Computed values

r²SCAN run on Sc2Si [Pnma] finished: net spin moment = 0.00 μB per atom
HSE06 run on CrTiCN [P4mm] finished: net spin moment = 0.63 μB per atom
HSE06 run on Cd6MnO8 [Fm-3m] finished: net spin moment = 0.00 μB per atom
r2SCAN+rVV10 run on Cu2TeS2 [C2/m] finished: net spin moment = 0.00 μB per atom
r2SCAN+U+rVV10 run on PbMoCl6 [C2/c] finished: net spin moment = 0.00 μB per atom
r²SCAN run on YRh3B2 [P6/mmm] finished: net spin moment = 0.00 μB per atom
r2SCAN+rVV10 run on Cs2Nb(O2)F5 [Fmm2] finished: net spin moment = 0.00 μB per atom
optB88-vdW+U run on Ba2CoZnO2Se2 [P3m1], with the lattice vectors of Sr2CoZnO2Se2 finished: net spin moment = 0.38 μB per atom